According to r2SCAN+rVV10, C16H12CdN2O8 [P2/c] has a hole mass along the b-axis of 9.5 m₀ and a hole effective mass at 4° from the a* axis of 25 m₀.

At the DFT (r2SCAN) level, C$_{6}$Ca$_{3}$Mg [Pm] shows a mean atomic volume of 15.8 A^3/atom.

At the r2SCAN with HSE06 band edges level, the F$_\text{S}$ defect in RhS$_{3}$Sb [Pnma] (site 4c at 0.17 0.25 0.49, in the growth that favours it most) shows a formation energy at the VBM for charge state +1 of 0.62 eV, a formation energy at the VBM for charge state 0 of 1.77 eV, a formation energy at the VBM for charge state -1 of 2.35 eV and a formation energy at the VBM for charge state -2 of 3.33 eV.

According to PBEsol+D3(BJ), AsGa$_{3}$P$_{2}$ [P3m1] (-3% biaxial strain in the (0001) plane) has a mean atomic volume of 20.0 A^3/atom.

At the SG4 level, B$_{4}$Ni [R$\bar{3}$m] (-2% biaxial strain in the (0001) plane) shows an average DOS within approximately ±0.2 eV of the Fermi level of 0.159 states/eV per atom, a strain energy per atom of 7.485 meV per atom and a mean in-plane stress (negative in compression) of -8.382 GPa.

According to DFT (r2SCAN), the random-alloy phase of LaAl$_{0.625}$Cu$_{0.375}$O$_{3}$ [R$\bar{3}$c] has an alloy mixing energy E$_{mix}$ of 23.9 meV per atom, an interaction parameter Ω of 0.509 eV per shared site, a net spin magnetization of 0.00 μ_B/atom, a calculated density of 6.77 g cm⁻³ and a V/V$_{Vegard}$ − 1 of 0.4 %.

At the r2SCAN+rVV10 level, C$_{11}$H$_{8}$Br$_{2}$N$_{4}$ [Cc] shows a Br 4p orbital occupancy per atom of 5.0 and a Br 4p-band center vs. VBM (occupied states) of -3.01 eV.

At the r2SCAN+U with independent particles and HSE06's gap, at 589 nm level, MnNaO$_{4}$V [Pnma] (gap: HSE06, wavelength: 589, thickness: 500) shows a real part of the refractive index at 589 nm (provided the direct gap exceeds the photon energy) of 2.12 and a birefringence at 589 nm (if below the direct band gap) of 0.067.

According to BEEF-vdW, a (1 0 0)-oriented surface of ScSnY [P4/nmm] (10.9 Å film) (remark: doubtful: it includes the strain energy of another functional's geometry) has a specific surface energy of 1.26 J m⁻².

At the DFT (r2SCAN) level, BaIr2In9 [P6/mmm] shows a shear modulus G of 34.3 GPa, a Young's modulus E of 88.2 GPa, a Poisson's ratio σ of 0.29, a calculated density of 8.65 g cm⁻³, a bulk modulus of 67.0 GPa and a universal elastic anisotropy (A$_{U}$) of 0.18.

According to r2SCAN+rVV10, gamma-palladium(II) chloride has a computed band gap of 0.77 eV.

According to hybrid DFT (HSE06), the B$_\text{i}$ defect in HfSiO glass (atomic ratio Hf:Si:O = 16.7:16.7:66.7) (mean over sites) (remark: this method missed its lab check; a learned potential made the glass; only 2 of 6 sites gave a value) has an E$_{t}$ − E$_{V}$, vertical transition +2 → +1 of 4.60 eV and a vertical defect level below E$_{c}$, charge state +2 to +1 of 1.26 eV.

At the DFT (r2SCAN) level, Ag$_{3}$In$_{2}$La [C2/m] shows an average atomic basin volume of lanthanum from Bader analysis of 23.8 Å³, an average atomic basin volume of silver from Bader analysis of 21.6 Å³ and an average atomic basin volume of indium from Bader analysis of 23.5 Å³.

At the hybrid DFT (HSE06) level, NpO$_{6}$RbSb [Imma] shows a computed minimum direct energy gap of 2.96 eV.

According to r2SCAN+rVV10, InS$_{4}$Sb [P2/m] has an E_above_hull of 66 meV per atom, a cohesive energy E$_{c}$ of 3.36 eV per atom, a calculated density of 4.38 g cm⁻³ and a ΔE$_{f}$ with SOC of -0.393 eV per atom.

According to DFT (r2SCAN), HfZnZr$_{4}$ [P4/mmm] (-0.75% biaxial strain in the (100) plane) has an average DOS within approximately ±0.2 eV of the Fermi level of 1.220 states/eV per atom, a strain energy per atom of 1.083 meV per atom and a mean in-plane stress (negative in compression) of -1.123 GPa.

According to r2SCAN+U+rVV10, RbTiSnCl6 [C2] has a saturation magnetisation μ_0M_s of 0.043 T.

At the DFT (r2SCAN) level, Ag$_{2}$MnSe$_{3}$ [C2/c] shows a mean Bader effective charge Q$_{B}$ of Ag of 0.38 e, a mean Bader effective charge Q$_{B}$ of Mn of 1.14 e and a mean Bader effective charge Q$_{B}$ of Se of -0.63 e.

According to DFT (r2SCAN), MnNi$_{12}$Si$_{3}$ [P4/mmm] (remark: metallic, and in good metals electrons carry most of the heat) has a K/μ of 2.00, a compressional wave velocity of 6.71 km s⁻¹, a transverse sound velocity of 3.67 km s⁻¹, an average elastic wave velocity v$_{m}$ of 4.10 km s⁻¹, a Debye characteristic temperature of 555 K and a theoretical minimum κ$_{L}$ of 1.6 W/m·K.

According to r2SCAN + spin-orbit coupling, conduction electrons in Al$_{3}$CuSe$_{5}$ [P1] has a peak τ-scaled power factor σS²/τ at 300 K of 8.3 ×10¹⁰ W/(m K² s), a peak τ-scaled power factor σS²/τ at 600 K of 25 ×10¹⁰ W/(m K² s) and a peak τ-scaled power factor σS²/τ at 900 K of 41 ×10¹⁰ W/(m K² s).

According to DFT (r2SCAN), HfMnSi$_{2}$ [Immm] has a mean atomic volume of 14.3 A^3/atom.

According to DFT (r2SCAN), AlNi$_{6}$Ta [P6$_{3}$/mmc] has an electric field gradient V$_{zz}$ at Ta of -4.49 ×10²¹ V/m², a quadrupole asymmetry parameter for tantalum of 0.00, an absolute value of eQV_zz/h at the tantalum nucleus of 345 MHz, a highest ν$_{NQR}$(Ta) of 73.8 MHz and an electric field gradient V$_{zz}$ at Al of -0.03 ×10²¹ V/m².

According to r2SCAN + spin-orbit coupling, Li$_{4}$O$_{8}$P$_{2}$Zn [P2$_{1}$/c] has a valence-band spin splitting Δ$_{v}$ of 0.00 meV, an α (VB spin splitting) of 0.00 eV Å, an energy separation of the spin-split conduction bands of 0.00 meV and a coefficient α of the linear-in-k spin splitting in the conduction band of 0.00 eV Å.

According to DFT (r2SCAN), CoIr$_{2}$Sc$_{3}$ [Cmmm] has a DOS at E$_{F}$ of 0.22 per eV per atom.